crystal; space group; method; result
eta-Mn3N2; I4/mmm; GGA-PBEsol; "plasma energy of the carriers of each spin 2.9 eV; DOS at EF per spin channel 0.28 per eV per atom; electron–phonon coupling constant λ for each spin channel 1.15; transport e-ph coupling strength for each spin direction 1.18"
orthorhombic Li₂Nd₂Si₃; Cmcm; r2SCAN meta-GGA; "plasma frequency 1.8 eV; root-mean-square Fermi velocity 0.44 ×10⁶ m/s; total DOS at the Fermi level (both spins) 0.13 per eV per atom; electron-phonon interaction constant λel-ph 0.17; λtr 0.17; phonon energy at which the cumulative transport electron-phonon coupling reaches half its total 23 meV"